| formula | symmetry | method | maximum acousto-optical figure of merit n⁶p²/(ρv³) for longitudinal sound waves [10⁻¹⁵ s³/kg] | largest Brillouin scattering figure of merit n⁷p²/ρv [10⁻⁹ m² s/kg] | dn_avg/dP [10⁻³ per GPa] | maximum stress-optic constant C [per TPa] |
|---|---|---|---|---|---|---|
| α-O$_7$V$_2$Zn$_2$ | - | r2SCAN+rVV10 | 26.65 | 707.3 | 19.19 | 11.22 |
| m-O$_2$Zr | - | r2SCAN+rVV10 | 3.22 | 230.9 | 2.63 | 11.79 |
| O$_4$Tl$_2$W | C2 | r2SCAN+rVV10 | 150.57 | 816 | 41.56 | 49.12 |
| CaGa$_6$Te$_{10}$ | C2 | r2SCAN+rVV10 | 360.50 | 3695 | 93.05 | 42.15 |